Calculated properties

Rh5TiHf4 (#123) by DFT (r2SCAN) => computed band gap Eg 0.00 eV
AlBiO3 (#99), Cd-for-Al substitution (Cd_Al), 1 in 8 by DFT (LDA) (remark: doubtful: it includes the strain energy of another functional's geometry) => energy of substitution 7.18 eV
Pb2AlNbO6 (Fm-3m) by BEEF-vdW (remark: without LO-TO splitting) => highest optical phonon frequency at Γ 768 1/cm
Al2Sr3P4 (#15), Sr self-interstitial (Sr_i), in the growth that favours it most by r²SCAN with HSE06 band edges => formation energy E_f of the defect with charge +2 for a Fermi level at the top of the valence band 0.79 eV
Sr2Au3In2 (Cmcm) by DFT (r2SCAN) => magnetization M 0.00 μB/atom
Cs2AgVS4 (Fddd) by r²SCAN+rVV10 => magnetization M 0.00 μB/atom
In8Ag4Sr (#12), neutral In-on-Ag antisite (In_Ag), 26-atom cell, from the pure elements by hybrid DFT (HSE06) (remark: doubtful: it includes the strain energy of another functional's geometry) => formation enthalpy 0.65 eV
FeMn2B2 (#127) by DFT (r2SCAN) => mass density 6.97 g/cm3, formation energy ΔEcp relative to the most competing phases 34 meV per atom, cohesive energy Ec 5.03 eV atom⁻¹, total DOS at the Fermi energy 0.52 per eV per atom